Computed values

According to DFT (r2SCAN), LaPd<sub>2</sub>Sn<sub>2</sub> (C2/m, #12) has a unit cell volume of 231.2 Å³ and a number of atoms in the cell of 10.
At the PBE+D3 level, A15 Zr<sub>3</sub>Au (Pm-3n, #223) shows a unit cell volume of 162.0 Å³ and a number of atoms in the cell of 8.